[HSE] α-quartz silica, As substituting for Si paired with C substituting for O (As_{Si}–C_{O}) (remark: As_Si–C_O(+1) can rearrange into a lower defect; As_Si–C_O can rearrange into a lower defect): binding energy E_b (positive if bound) for (As_{Si}-C_{O})^+ from As_{Si}^+ + C_{O}^0 = 1.89 eV